Calculated properties

[WC] Mg3CdZn2Se6 (P3m1): orientationally averaged effective hole mass (harmonic average) = 0.432 mₑ
[PBEsol+D3(BJ)] BeMg3Se4 (I-42m): orientationally averaged effective hole mass (harmonic average) = 0.465 mₑ